* Pb4CdS3Se2 in R3m, No. 160: HSE06 hybrid DFT cell volume V (hexagonal axes) 789.1 Å³, number of formula units Z 3
* Sc2Co2Ga in Immm, No. 71: r2SCAN meta-GGA conventional cell volume 156.7 Å³, number of atoms in the cell 10, volume per atom 15.67 Å³
* In2GeTe in I-42d: r2SCAN+rVV10 volume of the unit cell 515.0 Å³, number of formula units Z 4, volume per atom 32.19 Å³
* HgAu2Se2 in C2/c, No. 15: HSE06 hybrid DFT volume of the unit cell 757.0 Å³, number of formula units Z 4
* Y3GaO6 in Ibca, No. 73: r2SCAN+U volume of the unit cell 1102 Å³, number of formula units Z 8
* Zr3Fe2Ge2Si in Cmcm, No. 63: r2SCAN meta-GGA unit-cell volume (32 atoms) 534.4 Å³
* Sr2UCdO6 in Fm-3m, No. 225: MACE-MPA-0 (machine-learned potential) unit cell volume (Z = 4) 643.3 Å³, volume per atom 16.08 Å³
* K2CuVS4 in Fddd: r2SCAN meta-GGA unit cell volume 1594 Å³, number of atoms in the cell 64
* Cs2CoAs2 in Amm2: r2SCAN+rVV10 volume of the unit cell (Z = 4) 627.8 Å³
* CuAlTiSe4 in I-4, No. 82: HSE06 hybrid DFT cell volume V 341.6 Å³, number of atoms in the cell 14, volume per atom 24.40 Å³
* VTeI in I-4m2, No. 119: r2SCAN meta-GGA unit cell volume (Z = 8) 716.9 Å³, volume per atom 29.87 Å³
* AgNi2Si in I4/mcm: r2SCAN meta-GGA volume of the unit cell 202.8 Å³, number of formula units Z 4, volume per atom 12.67 Å³
* SrAgZnSi2 in I-4m2: SevenNet-l3i5 (machine-learned potential) unit cell volume (Z = 2) 198.4 Å³
* BaCaAg2Si2 in Pmm2, No. 25: RPBE (remark: doubtful: it relaxed to a cell whose proportions differ from the given one's by over 8%) volume of the unit cell (6 atoms) 158.3 Å³, volume per atom 26.38 Å³
* Y3CuP3 in P63/mmc: r2SCAN meta-GGA unit cell volume (Z = 2) 285.7 Å³, volume per atom 20.41 Å³
* Rb2LiAuH6 in I4/mmm, No. 139: PET-MAD-S 1.6 (machine-learned potential) volume of the conventional unit cell 316.8 Å³, number of formula units Z 2